When Ru2Ag3As5 in Pm is calculated with r2SCAN+rVV10, the calculated energy gap is 0.00 eV.
When LaInO₃ (lanthanum indate) in No. 11 is calculated with HISS+SOC, the calculated energy gap is 4.58 eV.
We ran HSE06 hybrid DFT on LaPtSbO₆ in No. 149 and found that its calculated energy gap is 4.12 eV.
When Sr₃CaCuCo₃O₁₂ in No. 6 is calculated with HSE06 hybrid DFT, the calculated energy gap is 0.00 eV.
We ran HSE06 hybrid DFT on Ba2LaCr2TaO8 in P4/mmm and found that its calculated energy gap is 1.08 eV.
We ran DFT-LDA on BiGaO₃ in No. 167 and found that its calculated energy gap is 2.34 eV.
We ran HSE06 hybrid DFT on γ-indium(III) selenide and found that its calculated energy gap is 1.95 eV. In experiments on it, the band gap is 2.0 eV (γ, approximate).
We ran optB88-vdW on Y₃LiCu₂ in No. 123 and found that its calculated energy gap is 0.00 eV.
We ran MS-PBEl on PbZrP₂O₈ in No. 164 (fixed BaZrP₂O₈ cell) and found that its calculated energy gap is 4.07 eV.
We ran r2SCAN meta-GGA on FeIr₇ in No. 123 and found that its calculated energy gap is 0.00 eV.
We ran HSE06 hybrid DFT on KGd(SeO4)2 in P-3m1 and found that its calculated energy gap is 5.90 eV.
We ran DFT-LDA on layered hexagonal MgMoN₂ (at a pressure of 6 GPa) and found that its calculated energy gap is 0.79 eV.